{"formula": "LiHgZn2BS5", "sg": "P1, #1", "case": "point defect P(S)", "xc": "r2SCAN+rVV10, against HSE06's band edges", "defect's acceptor level, above the valence-band top [eV]": 1.46, "defect's deepest level, from the nearer band edge [eV]": 1.46, "peak energy of the acceptor's emission [eV]": 1.33, "defect's classical barrier to capture [eV]": 0.96}